DFT results

crystal  symmetry  case  method  RT width of the acceptor PL band [eV]  Huang–Rhys parameter S of the defect center
trigonal Al2Mg2Te2S3  P-3m1, #164  Li atom occupying a Mg lattice site (Li_Mg)  the study of a defect (r2SCAN+rVV10, along one configuration coordinate)  0.46  19.8